Computed values

When LiO (#136) (-1.6% uniaxial strain along [100]) is calculated with BLYP, the minimum optical phonon frequency ω_min at the Γ point (imaginary modes negative) is 137.7 cm⁻¹.

When the (0 0 1) surface of Pt2Ni (#141) (17.1 Å film) is calculated with r²SCAN, the DOS near EF (about ±0.2 eV) is 1.096 states/eV per atom, the DOS spin polarization near EF is -57.87 % and the largest on-site spin moment is 1.055 μB.

We ran HSE06 on H4MnO2F2 (#12) and found that its computed electronic band gap is 4.73 eV.

We ran HSE06 on RbPb2Cl5 (#14) and found that its computed electronic band gap is 4.63 eV. In experiments on it, the band gap is 4.83 eV (monoclinic).

When Cu2BeGeSe4 (#121) is calculated with r²SCAN with independent particles and HSE06's gap, at long wavelengths, the static birefringence Δn (IPA) is 0.070 and the independent-particle refractive index in the long-wavelength limit is 3.02.

When In2CrCl2F2 (#2) is calculated with r²SCAN+U+rVV10, the mean-field transition temperature TMF is 18 K, the Curie–Weiss temperature is -16 K, the magnon energy bandwidth is 2.4 meV and the largest spin-wave velocity is 1.2 km/s.

We ran the RPA on formation and cohesion (on r²SCAN's orbitals) on Tc2Al (#139) and found that its RPA formation energy is -0.41 eV per atom and its RPA atomization energy per atom is 6.10 eV per atom.

When BaPr2CuO5 (#127) is calculated with HSE06 (remark: 4f levels left out), the computed minimum direct band gap is 3.77 eV and the computed fundamental gap including spin–orbit effects is 3.59 eV.